DFT results

At the r2SCAN meta-GGA level, the N(i)-Ti(Hf) associate in monoclinic hafnium(IV) oxide (remark: Ti_Hf–N_i(-3) can rearrange into a lower defect; Ti_Hf–N_i can rearrange into a lower defect) shows a metastable E(3-/2-) - E_VBM of 2.16 eV.
At the r2SCAN meta-GGA level, Zn on Ga's site next to a vacancy of As in zinc-blende GaAs (space group F-43m) (remark: the host may rearrange around Zn_Ga–v_As(-2)) shows a metastable E(2-/1-) - E_VBM of 0.88 eV.
At the r2SCAN meta-GGA level, the F(O)-C(O) associate in m-zirconium(IV) oxide shows a metastable E(5+/6+) - E_VBM of 0.69 eV, a metastable E(4+/5+) - E_VBM of 2.01 eV, a metastable E(3+/4+) - E_VBM of 2.06 eV, a metastable E(2+/3+) - E_VBM of 1.84 eV, a metastable E(1+/2+) - E_VBM of 2.24 eV and a metastable E(0/1+) - E_VBM of 2.07 eV.
At the HSE06 hybrid DFT level, the Vac(N)-P(Si) associate in β-trisilicon tetranitride (remark: P_Si–v_N can rearrange into a lower defect) shows a metastable E(2-/1-) - E_VBM of 4.26 eV, a metastable E_CBM - E(2-/1-) of 1.52 eV, a metastable E(3-/2-) - E_VBM of 4.14 eV and a metastable E_CBM - E(3-/2-) of 1.64 eV.
At the PBE0 level, the Vac(Si)-Hf(Si) associate in α-quartz silicon(IV) oxide (remark: the host may rearrange around Hf_Si–v_Si(-1); Hf_Si–v_Si can rearrange into a lower defect) shows a metastable E(2-/1-) - E_VBM of 6.35 eV.
At the r2SCAN meta-GGA level, the Vac(Zn)-Vac(Zn) associate in InGaZnO4 (indium gallium zinc oxide) (space group #10) (an ordered alloy) (remark: v_Zn–v_Zn can rearrange into a lower defect) shows a metastable E(2-/1-) - E_VBM of 1.15 eV and a metastable E(3-/2-) - E_VBM of 0.79 eV.